First-principles data

| crystal | space group | method | ΔHf [eV per atom] |
|---|---|---|---|
| rhombohedral TlNi2IrO6 | R3 | r2SCAN+U | -0.98 |
| Ni7Si8 | P2/m | DFT (r2SCAN) | -0.40 |
| MgAg2SnTe4 | I-42m | DFT (r2SCAN) | -0.38 |
| h-thulium manganite | - | DFT (r2SCAN) | -3.11 |